Calculated properties

Ti2RuCu [P4/mmm, #123] was studied in r2SCAN meta-GGA, where its ħω_p (intraband, unscreened) equals 4.27 eV, its smallest eigenvalue of the unscreened plasma frequency tensor equals 4.09 eV, its lowest-energy plasmon equals 14.19 eV, its solar absorptivity of the opaque material equals 45 %, its visible light transmittance of a 10 nm film equals 24 % and its hyperbolic window width equals 0.00 eV.
Within r2SCAN meta-GGA, ScPt2Ge [Cmcm, #63] is found to have a ħω_p (intraband, unscreened) of 3.84 eV, a smallest eigenvalue of the unscreened plasma frequency tensor of 2.42 eV, a lowest-energy plasmon of 13.90 eV, a solar absorptivity of the opaque material of 50 %, a visible light transmittance of a 10 nm film of 21 % and a hyperbolic window width of 0.34 eV.
CrCo4Ni [P4/mmm] was studied in r2SCAN meta-GGA, where its ħω_p (intraband, unscreened) equals 5.56 eV, its smallest eigenvalue of the unscreened plasma frequency tensor equals 4.71 eV, its lowest-energy plasmon equals 12.38 eV, its Q_LSP (−ε′/ε″) at 633 nm equals 0.39, its solar absorptivity of the opaque material equals 30 % and its visible light transmittance of a 10 nm film equals 17 %.
CaAgAuGa2 [Imm2, #44] was studied in r2SCAN meta-GGA, where its ħω_p (intraband, unscreened) equals 5.94 eV, its smallest eigenvalue of the unscreened plasma frequency tensor equals 5.55 eV, its lowest-energy plasmon equals 11.50 eV, its Q_LSP (−ε′/ε″) at 633 nm equals 0.40, its solar absorptivity of the opaque material equals 33 % and its visible light transmittance of a 10 nm film equals 24 %.
Within r2SCAN meta-GGA, CaRh2In9 [P6/mmm] is found to have a ħω_p (intraband, unscreened) of 3.51 eV, a smallest eigenvalue of the unscreened plasma frequency tensor of 3.33 eV, a lowest-energy plasmon of 12.24 eV, a Q_LSP (−ε′/ε″) at 633 nm of 0.29, a solar absorptivity of the opaque material of 36 % and a visible light transmittance of a 10 nm film of 15 %.
FeNiGaAl [F-43m, #216] was studied in r2SCAN meta-GGA, where its ħω_p (intraband, unscreened) equals 3.65 eV, its lowest-energy plasmon equals 18.74 eV, its Q_LSP (−ε′/ε″) at 633 nm equals 0.21, its solar absorptivity of the opaque material equals 45 %, its visible light transmittance of a 10 nm film equals 27 % and its average imaginary part of the interband relative permittivity (800–2500 nm) equals 28.
L12 ScGa3 [Pm-3m, #221] was studied in r2SCAN meta-GGA, where its ħω_p (intraband, unscreened) equals 7.04 eV, its lowest-energy plasmon equals 14.62 eV, its Q_LSP (−ε′/ε″) at 633 nm equals 0.19, its solar absorptivity of the opaque material equals 31 %, its visible light transmittance of a 10 nm film equals 10 % and its average imaginary part of the interband relative permittivity (800–2500 nm) equals 23.
Within r2SCAN meta-GGA, Mg3Pt2Au [P4/mmm] is found to have a ħω_p (intraband, unscreened) of 6.72 eV, a smallest eigenvalue of the unscreened plasma frequency tensor of 6.25 eV, a lowest-energy plasmon of 15.77 eV, a Q_LSP (−ε′/ε″) at 633 nm of 1.0, a solar absorptivity of the opaque material of 23 % and a visible light transmittance of a 10 nm film of 28 %.
Cu3Au4Al2 [C2/m, #12] was studied in r2SCAN meta-GGA, where its ħω_p (intraband, unscreened) equals 8.30 eV, its smallest eigenvalue of the unscreened plasma frequency tensor equals 8.01 eV, its Q_LSP (−ε′/ε″) at 633 nm equals 1.3, its solar absorptivity of the opaque material equals 22 %, its visible light transmittance of a 10 nm film equals 39 % and its hyperbolic window width equals 0.00 eV.
Within r2SCAN meta-GGA, BaMgAgAs2 [I-4m2] is found to have a ħω_p (intraband, unscreened) of 3.13 eV, a smallest eigenvalue of the unscreened plasma frequency tensor of 2.80 eV, a lowest-energy plasmon of 11.80 eV, a solar absorptivity of the opaque material of 63 %, a visible light transmittance of a 10 nm film of 53 % and a hyperbolic window width of 0.00 eV.
Within r2SCAN meta-GGA, Ba4Au3Br [Cmmm, #65] is found to have a ħω_p (intraband, unscreened) of 1.62 eV, a smallest eigenvalue of the unscreened plasma frequency tensor of 1.53 eV, a lowest-energy plasmon of 2.36 eV, a transparency window width above the plasmon energy of 0.00 eV, a Q_LSP (−ε′/ε″) at 633 nm of 2.2 and a solar absorptivity of the opaque material of 46 %.
Within r2SCAN meta-GGA, Hf4RuRh3 [P4/mmm, #123] is found to have a ħω_p (intraband, unscreened) of 5.80 eV, a smallest eigenvalue of the unscreened plasma frequency tensor of 5.62 eV, a lowest-energy plasmon of 12.31 eV, a Q_LSP (−ε′/ε″) at 633 nm of 0.18, a solar absorptivity of the opaque material of 42 % and a visible light transmittance of a 10 nm film of 43 %.